Calculated properties

| Compound | Space group | Functional | Result | experiment |
|---|---|---|---|---|
| InMg2LiTe4 | I-42m | r²SCAN+rVV10 shifted to the HSE06 gap | refractive index at long wavelengths 2.41; electronic permittivity 5.79; refractive index at 589 nm 2.62; birefringence at long wavelengths 0.002; birefringence at 589 nm 0.007; onset of direct absorption at 1 per μm 2.73 eV | - |
| GdAgNa2Br6 | C2 | r²SCAN+rVV10 shifted to the HSE06 gap | refractive index at long wavelengths 1.77; electronic permittivity 3.14; refractive index at 589 nm 1.80; birefringence at long wavelengths 0.019; birefringence at 589 nm 0.021; Abbe number 39 | - |
| CaNa4P2 | R-3m | r²SCAN shifted to the HSE06 gap | refractive index at long wavelengths 2.62; electronic permittivity 6.89; refractive index at 589 nm 3.14; birefringence at long wavelengths 0.041; birefringence at 589 nm 0.076; onset of direct absorption at 1 per μm 1.71 eV | - |
| Cs4Ce3NdS8 | R-3m | r²SCAN+rVV10 shifted to the HSE06 gap | refractive index at long wavelengths 2.01; electronic permittivity 4.06; refractive index at 589 nm 2.07; birefringence at long wavelengths 0.069; birefringence at 589 nm 0.082; Abbe number 22 | - |
| Ag2MnF6 | P42/mnm | r²SCAN+U shifted to the HSE06 gap | refractive index at long wavelengths 1.93; electronic permittivity 3.72; refractive index at 589 nm 2.18; birefringence at long wavelengths 0.103; birefringence at 589 nm 0.225; onset of direct absorption at 1 per μm 2.75 eV | - |
| PuBr3F | P1 | r²SCAN+rVV10 shifted to the HSE06 gap | refractive index at long wavelengths 2.10; electronic permittivity 4.40; refractive index at 589 nm 2.12; birefringence at long wavelengths 0.236; birefringence at 589 nm 0.213; onset of direct absorption at 1 per μm 1.57 eV | - |
| CrMgP4O12 | C2/c | r²SCAN+U shifted to the HSE06 gap | refractive index at long wavelengths 1.58; electronic permittivity 2.51; refractive index at 589 nm 1.59; birefringence at long wavelengths 0.033; birefringence at 589 nm 0.035; Abbe number 77 | - |
| LaBO3 | Ama2 | r²SCAN shifted to the HSE06 gap | refractive index at long wavelengths 1.77; electronic permittivity 3.13; refractive index at 589 nm 1.79; birefringence at long wavelengths 0.108; birefringence at 589 nm 0.113; Abbe number 54 | LaBO3 (Pnma): refractive index 1.856 (at 589 nm, middle principal value) |
| ordered Ba2AsI0.5Br0.5 | P2/m | r²SCAN+rVV10 shifted to the HSE06 gap | refractive index at long wavelengths 2.38; electronic permittivity 5.66; refractive index at 589 nm 2.74; birefringence at long wavelengths 0.019; birefringence at 589 nm 0.026; onset of direct absorption at 1 per μm 1.79 eV | - |
| Na6O5PCl | F-43m | r²SCAN shifted to the HSE06 gap | refractive index at long wavelengths 1.52; electronic permittivity 2.31; refractive index at 589 nm 1.54; Abbe number 37; onset of direct absorption at 1 per μm 4.11 eV; computed onset above band gap 0.07 eV | - |
| GeB2O5 | P1 | r²SCAN+rVV10 shifted to the HSE06 gap | refractive index at long wavelengths 1.56; electronic permittivity 2.43; refractive index at 589 nm 1.57; birefringence at long wavelengths 0.105; birefringence at 589 nm 0.108; Abbe number 70 | - |
| IrSm2NaO6 | P2_1/c | r²SCAN shifted to the HSE06 gap | refractive index at long wavelengths 2.45; electronic permittivity 6.01; refractive index at 589 nm 1.96; birefringence at long wavelengths 0.378; birefringence at 589 nm 1.765; onset of direct absorption at 1 per μm 1.52 eV | - |
| TiAg2Cs2S4 | P4_2/mcm | r²SCAN+rVV10 shifted to the HSE06 gap | refractive index at long wavelengths 2.22; electronic permittivity 4.95; refractive index at 589 nm 2.36; birefringence at long wavelengths 0.080; birefringence at 589 nm 0.097; onset of direct absorption at 1 per μm 3.01 eV | - |
| NaBa3Ir2O9 | P63/mmc | r²SCAN shifted to the HSE06 gap | refractive index at long wavelengths 2.64; electronic permittivity 6.98; birefringence at long wavelengths 0.530; birefringence at 589 nm 0.560; onset of direct absorption at 1 per μm 1.15 eV | - |
| FeLi3N2 | Ibam | r²SCAN shifted to the HSE06 gap | refractive index at long wavelengths 2.36; electronic permittivity 5.56; refractive index at 589 nm 2.50; birefringence at long wavelengths 0.377; birefringence at 589 nm 0.451; Abbe number 12 | - |
| AuLiS | Fddd | r²SCAN shifted to the HSE06 gap with spin–orbit coupling | refractive index at long wavelengths 2.57; electronic permittivity 6.60; refractive index at 589 nm 2.82; birefringence at long wavelengths 0.050; birefringence at 589 nm 0.140; onset of direct absorption at 1 per μm 2.16 eV | - |